Ti6SiC4 [P63/mmc] was studied in r2SCAN meta-GGA, where its conventional cell volume equals 264.4 Å³ and its number of atoms in the cell equals 22.

Ti2IrSi2 [P4/mbm] was studied in DFT (PBEsol), where its conventional cell volume equals 143.7 Å³, its number of formula units Z equals 2 and its volume per atom equals 14.37 Å³.

the Ni-Ga compound Ni$_7$Ga [Fm-3m] was studied in r2SCAN meta-GGA, where its conventional cell volume equals 345.9 Å³ and its number of atoms in the cell equals 32.

Within DFT (PBEsol), Mn5Fe [P-62m] is found to have a conventional cell volume of 61.34 Å³ and a number of atoms in the cell of 6.

Within r2SCAN+rVV10, CoAlO$_2$(OH)$_2$ [P2$_1$/m] is found to have a conventional cell volume of 114.2 Å³ and a number of formula units Z of 2.

the cobalt iron oxide CoFe$_5$O$_8$ [F-43m] was studied in r2SCAN+U, where its conventional cell volume (56 atoms) equals 608.2 Å³.

Sc2Pt4Cu2B [I4/mmm] was studied in r2SCAN+SOC, where its conventional cell volume (18 atoms) equals 261.9 Å³.

Within vdW-DF2, theta-alumina is found to have a conventional cell volume of 202.8 Å³ and a number of formula units Z of 4.

Within rev-vdW-DF2, W$_3$VS$_3$Se$_5$ [P3m1] is found to have a conventional cell volume (Z = 1) of 231.9 Å³ and a volume per atom of 19.32 Å³.

Ba2Zn2Bi3 [Cmcm] was studied in r2SCAN+rVV10, where its conventional cell volume equals 876.1 Å³ and its number of atoms in the cell equals 28.

Within HSE06 hybrid DFT, the barium lanthanum yttrium oxide BaLa$_7$Y$_{24}$O$_{48}$ [P-1] is found to have a conventional cell volume of 1259 Å³ and a number of atoms in the cell of 80.

Within r2SCAN meta-GGA, the barium tantalum nitride Ba$_2$TaN$_3$ [Cmc2$_1$] is found to have a conventional cell volume of 506.9 Å³, a number of formula units Z of 4 and a volume per atom of 21.12 Å³.

alpha-quartz silica [P3$_2$21] was studied in DFT (PBEsol), where its conventional cell volume equals 110.3 Å³, its number of formula units Z equals 3 and its volume per atom equals 12.25 Å³.

Within r2SCAN meta-GGA, Ta3NiGe2Si2 [Pmm2] is found to have a conventional cell volume of 123.6 Å³ and a number of atoms in the cell of 8.

the sodium indium zirconium bromide NaInZrBr$_6$ [P-31c] was studied in r2SCAN+rVV10, where its conventional cell volume (Z = 2) equals 599.4 Å³.

the silver magnesium aluminum selenide AgMg$_2$AlSe$_4$ [I-42m] was studied in HSE06 hybrid DFT, where its conventional cell volume (16 atoms) equals 409.8 Å³.

the Tm-Ni-Al compound TmNiAl$_2$ [Cmcm] was studied in r2SCAN meta-GGA, where its conventional cell volume equals 272.6 Å³, its number of formula units Z equals 4 and its volume per atom equals 17.04 Å³.

In$_3$Al$_3$As$_2$Sb$_4$ [P3m1] was studied in SOGGA11, where its conventional cell volume (Z = 1) equals 361.7 Å³.

Within PET-MAD-S 1.6+D3(BJ) (machine-learned potential), hafnium diselenide (HfSe$_2$) [Pnma] is found to have a conventional cell volume of 243.7 Å³, a number of formula units Z of 4 and a volume per atom of 20.31 Å³.

Within DFT (PBE), the cesium lithium hydride CsLiH$_2$ [P4/nmm] is found to have a conventional cell volume of 151.5 Å³, a number of formula units Z of 2 and a volume per atom of 18.94 Å³.

rhombohedral potassium niobate was studied in RPBE, where its conventional cell volume (hexagonal axes) equals 210.8 Å³ and its number of formula units Z equals 3.

Within DFT (PBEsol), the Co-Cu compound CoCu [Pmm2] is found to have a conventional cell volume (Z = 3) of 65.64 Å³.

Within r2SCAN meta-GGA, the Pt-Au-Zn compound PtAu$_2$Zn$_3$ [C2/c] is found to have a conventional cell volume (24 atoms) of 366.5 Å³.

Within r2SCAN meta-GGA, the Hf-Ti-Ta compound Hf$_2$Ti$_3$Ta [P-6m2] is found to have a conventional cell volume (Z = 1) of 114.9 Å³ and a volume per atom of 19.15 Å³.